DFT results

When a C3TiV5(001) slab (C2/m, monoclinic) is calculated with r²SCAN+rVV10, the WF is 4.70 eV.

We ran DFT-r2SCAN on a B2Ti3(110) slab (P4/mbm, tetragonal) (terminated by half a plane of Ti, with Ti beneath) and found that its WF is 3.20 eV.

When a L21 MgNi2Sb(110) slab (treated as non-magnetic) is calculated with DFT-PBEsol, the WF is 4.14 eV.

We ran DFT-r2SCAN on an Al2Pd3Sr(10-10) slab (P6/mmm, hexagonal) (Al-terminated, with 2 Pd beneath) and found that its WF is 4.25 eV.

When a BiIn5(0001) slab (R32, rhombohedral) (In-terminated, with Bi beneath) is calculated with DFT-r2SCAN, the WF is 4.03 eV.

When the (101) surface of Hf5AlSn2 (I4/mcm) (ending in Hf over Sn) is calculated with DFT-r2SCAN, the WF is 3.75 eV.

When an Au2LaSi2(001) slab (I4/mmm, tetragonal) (terminated by 2 Au, with Si beneath) is calculated with DFT-r2SCAN, the WF is 4.20 eV.

When a Bi5InLa2(010) slab (Cmmm, orthorhombic) (terminated by Bi (out of InBi3), with La beneath) is calculated with r²SCAN+rVV10, the WF is 4.21 eV.

When a (110) film of Zr2AsN (about 8 Å thick ({100} on the underlying cubic axes), with P for the outermost As) is calculated with DFT-r2SCAN, the WF is 3.22 eV.

We ran DFT-r2SCAN on the (100) surface of Co3S4 (Fd-3m) (ending in half a plane of Co over 2 S) and found that its WF is 5.37 eV.

We ran BEEF-vdW on a Ca3Ga3Ge2Rh(10-10) slab (P-62m, hexagonal) (5.9 Å slab) and found that its WF is 3.56 eV.

When a (001) film of MgV5Ru6 (about 13 Å thick ({110} on the underlying cubic axes)) is calculated with HSE03, the WF is 4.96 eV.

We ran DFT-r2SCAN on a MoV2(10-10) slab (P-3m1, trigonal) and found that its WF is 3.84 eV.

When a Ca2NiO6Ru(001) slab (C2/m, monoclinic) (O-terminated, with Ca beneath) is calculated with DFT-r2SCAN, the WF is 4.61 eV.

When a Ta4Zn(001) slab (P21/m, monoclinic) is calculated with DFT-r2SCAN, the WF is 4.02 eV.

We ran DFT (LDA) on the (10-10) surface of Au3Ag3Al2 (P-62m) (18.8 Å film) and found that its WF is 4.70 eV.

We ran MS-B86bl on a film, in (111) orientation, of Ru3V (ca. 9 Å thick) and found that its WF is 4.63 eV.

When a Heusler NbNi2Sn(221) slab (treated as non-magnetic) is calculated with DFT (LDA), the WF is 4.85 eV.

We ran DFT-r2SCAN on an AuGa7Sr2(100) slab (P4mm, tetragonal) (SrGa4-terminated, with SrAuGa3 beneath) and found that its WF is 3.75 eV.

We ran DFT-r2SCAN on a FeGa2Zr6(11-20) slab (P-62m, hexagonal) (Zr-terminated, with 2 Zr beneath) and found that its WF is 3.61 eV.

We ran DFT-r2SCAN on a LuMg2S3(10-12) slab (P-3m1, trigonal) and found that its WF is 2.23 eV.

When a Mg2RhZn3(02-21) slab (R-3m, rhombohedral) is calculated with DFT-r2SCAN, the WF is 4.07 eV.

We ran DFT-r2SCAN on a GaPtV6(110) slab (Pm-3, cubic) (terminated by half a plane of V, with 2 V and PtGa beneath) and found that its WF is 4.02 eV.

When a Cu3FeS4(112) slab (I-42m, tetragonal) (terminated by 0.5 S (out of 4 S), with Cu3Fe beneath) is calculated with DFT-r2SCAN, the WF is 5.76 eV.